Calculated properties

When HfSiO$_{4}$ (hafnium silicate) in I4$_{1}$/amd, tetragonal (ε$_{biax}$ = -0.5% in the (001) plane) is calculated with rev-vdW-DF2, the computed min. direct gap is 5.867 eV. We ran HSE06 on CuAl3As2Te2 in P-4m2 (on the lattice of CuGa3As2Te2) and found that its computed min. direct gap is 1.598 eV.